DFT results

r2SCAN+U+rVV10 gives copper manganese vanadium oxide (CuMnVO4) (space group Cmcm, orthorhombic) a largest atomic moment of 4.19 μB, a magnetisation of 0.00 T and a lead of parallel spins over the best other order of -8 meV per magnetic atom.